Q: What does r²SCAN+rVV10 give for Bi(0001) on BaSO4(001) (baryte structure) (remark: this method failed a lab check: a work of adhesion's change between two substrates)?
A: The interfacial work of separation is 0.230 J m-2, the work of adhesion (limited to the metal's work of cohesion) is 0.234 J m-2 and the angle of contact is 104 degrees.

Task: estimate the r²SCAN+rVV10 result for F-43m GaP(110) on C2221 Y3TaO7(100).
Answer: interfacial work of separation 0.903 J m-2, shortest film–substrate distance 1.91 Å and interface dipole Δ 2.01 eV

Task: estimate the r²SCAN+rVV10 result for Cmcm YSi(111) on I4/m Ti5Se4(110).
Answer: interfacial work of separation 1.20 J m-2, shortest film–substrate distance 2.68 Å and contact potential 0.0484 eV

Q: What does r²SCAN+rVV10 give for the LiO(11-20) [P6_3/mmc]/TiPtSn(110) [F-43m] interface?
A: The interfacial work of separation is 4.87 J m-2, the shortest film–substrate distance is 1.76 Å and the interface dipole Δ is -1.00 eV.

Q: What does r²SCAN+rVV10 give for the Co2MnSi(111) [Fm-3m]/Tc(0001) [P6_3/mmc] interface?
A: The interfacial work of separation is 4.59 J m-2, the shortest film–substrate distance is 2.31 Å and the contact potential is 0.60 eV.

Task: estimate the r²SCAN+rVV10 result for P63/mmc Hf(0001) on I41/amd YSi2(001).
Answer: interfacial work of separation 3.72 J m-2, shortest film–substrate distance 2.59 Å and contact potential 0.10 eV

Q: What does r²SCAN+rVV10 give for the PbSe(110) [Fm-3m]/Si2CN4(100) [Aea2] interface?
A: The interfacial work of separation is 0.63 J m-2, the shortest film–substrate distance is 2.32 Å and the interface dipole Δ is -0.91 eV.

Task: estimate the r²SCAN+rVV10 result for the W(111) [Im-3m]/CoSi2(111) [Fm-3m] interface.
Answer: interfacial work of separation 4.26 J m-2, shortest film–substrate distance 2.34 Å and contact potential -0.912 eV

Task: estimate the r²SCAN+rVV10 result for the ZnSe(110) [F-43m]/AgI(110) [F-43m] interface.
Answer: interfacial work of separation 0.330 J m-2, shortest film–substrate distance 2.56 Å and interface dipole Δ -0.401 eV

Q: What does r²SCAN+rVV10 give for P4/nmm AgLaOS(001) on Fm-3m Li3Sb(100)?
A: The interfacial work of separation is 1.71 J m-2, the shortest film–substrate distance is 2.25 Å and the interface dipole Δ is 2.27 eV.

Task: estimate the r²SCAN+rVV10 result for Fm-3m NdN(100) on P-3m1 MgBe2N2(0001).
Answer: interfacial work of separation 0.948 J m-2, shortest film–substrate distance 1.77 Å and interface dipole Δ -1.22 eV

Q: What does r²SCAN+rVV10 give for the Sr2NBr(0001) [R-3m]/ZrSiO4(100) [I4_1/amd] interface?
A: The interfacial work of separation is 0.186 J m-2, the shortest film–substrate distance is 3.07 Å and the interface dipole Δ is -0.222 eV.